[r²SCAN] Er5Ge3C (space group P63/mcm): avg. imaginary dielectric constant from band-to-band transitions (800–2500 nm) = 21.4, average C_abs/V of a small sphere in water (λ = 700–1350 nm) = 6.2 μm² per μm³, average C_abs/V of a small sphere in water (λ = 400–700 nm) = 14.8 μm² per μm³
[r²SCAN] WBa3N4 (space group I-43m, No. 217): crystallographic density Dx = 6.84 g cm⁻³, energy above the convex hull of competing phases = 227 meV per atom, atomisation energy per atom = 5.07 eV per atom
[r²SCAN] L11 PtCu (space group R-3m): rigidity modulus = 82 GPa, Young's modulus E = 219 GPa
[r2SCAN+rVV10] amorphous Sb29Ge22Te49 (remark: a learned potential made the glass): dens. = 5.775 g cm⁻³, elastic modulus = 26.606 GPa, average coordination number = 2.867, avg. bond length = 2.805 Å, ΔEf = 0.042 eV per atom